[r2SCAN] Y2CuSe (Cmcm): absorption cross section per unit volume of a small sphere in water from 400 to 700 nm = 31 μm²/μm³, absorption cross section per unit volume of a small sphere in water from 700 to 1350 nm = 7.4 μm²/μm³